At the r2SCAN with HSE06 band edges level, epitaxial Y2O3 on top of Si (111) (remark: this method failed its lab check) shows a valence band discontinuity (barrier for holes) of 3.07 eV and a CBM of Y2O3 above the VBM of Si of 2.43 eV.

According to PBEsol+DMFT, a neutral missing manganese atom (11-fold site) in Mn6CaAs4 in P-6m2, #187 (simulation box of 33 atoms) (remark: not the ground state) has a maximum long-time d-shell magnetic moment in the paramagnetic phase of 3.499 μB and a largest instantaneous d-shell moment m_inst of 3.663 μB.

According to r2SCAN, In6Dy11Si4 in I4/mmm, #139 has an average QTAIM charge of Dy of 1.42 e, an average QTAIM charge of In of -1.23 e and an average QTAIM charge of Si of -2.06 e.

According to PBEsol, Ga6PAs5 in Cm, #8 has an average volume per atom of 22.2 A^3/atom.

According to HSE06, a (100) slab of Sn2Ba3O7 in I4/mmm, #139 (Sn2Ba3O7-terminated, with Sn2Ba3O7 beneath, from the bulk band edges) has a CBM depth below vacuum of 1.94 eV.

At the r2SCAN+U shifted to the HSE06 gap level, CeRbF4 in Pnma, #62 shows an absorption threshold for vertical transitions at α = 1 μm⁻¹ of 4.80 eV, a theoretical excess of the optical onset over the energy gap of 0.06 eV, an absorption threshold for vertical transitions at α = 10 μm⁻¹ of 9.16 eV, a direct-transition absorption coefficient α(589 nm) of 0.00 per μm and an ideal solar cell efficiency for a 0.5 μm thick absorber with direct absorption only of 0.0 %.

At the r2SCAN level, the titanium–nitrogen complex (Ti(Hf)–N(O)) in HfSiO4 in I41/amd, #141 shows an ε(+3/+2) − Ev of 0.07 eV, an ε(+2/+1) − Ev of 0.53 eV, an ε(+1/0) − Ev of 0.78 eV, an ε(0/−1) − Ev of 1.46 eV, an ε(−1/−2) − Ev of 4.39 eV and an ε(−2/−3) − Ev of 6.23 eV.

According to SCAN+rVV10, SiSSe in Ima2 (-1% biaxial strain in the (010) plane) (remark: doubtful: it relaxed to a cell whose proportions differ from the given one's by over 8%) has a strain-induced change in total energy of 0.935 meV atom⁻¹ and a ⟨σ∥⟩ (tension positive) of -0.542 GPa.

According to r2SCAN with spin–orbit coupling, SnZnCu2Te3Se in Cm, #8 (remark: The undoped crystal's own electrons and holes change the coefficient by 10 μV/K or more up to 10²⁰ per cm³ at 300 K, up to 10²⁰ at 600 K and up to 10²⁰ at 900 K, and the second set's often at heavier doping and lower temperature too. Those values, of which some even have their sign reversed, hang on the overlap, and on giving electrons and holes the same relaxation time. r2SCAN can close a real gap. HSE06 gives these bands a gap of 0.27 eV) has an intrinsic Seebeck coefficient along the direction of highest electrical conductivity at 300 K of 12 uV/K, an intrinsic Seebeck coefficient along the direction of highest electrical conductivity at 600 K of -1 uV/K, an intrinsic Seebeck coefficient along the direction of highest electrical conductivity at 900 K of -8 uV/K, a thermoelectric power of the undoped crystal along its second-best conducting axis at 300 K of -17 uV/K, a thermoelectric power of the undoped crystal along its second-best conducting axis at 600 K of -38 uV/K and a thermoelectric power of the undoped crystal along its second-best conducting axis at 900 K of -48 uV/K.

At the r2SCAN+rVV10 level, Tl2SnS2 in P21/c shows a convex hull distance ΔE_hull of 28 meV atom⁻¹, a cohesive energy (E_coh) of 3.30 eV/atom, a density of 7.09 g/cc and a formation energy E_f calculated with spin–orbit coupling (SOC) of -0.386 eV/atom.

At the r2SCAN level, Rh5La2B4 in Fmmm, #69 shows a La 5d PDOS at EF (states/eV/La atom) of 0.58, a La 4f PDOS at EF (states/eV/La atom) of 0.091, a Rh 4d PDOS at EF (states/eV/Rh atom) of 0.30 and a B 2p PDOS at EF (states/eV/B atom) of 0.16.

According to r2SCAN+rVV10, ZnSeF6 in P-1 has a theoretical smallest valence-to-conduction band separation at the same k-point of 4.49 eV.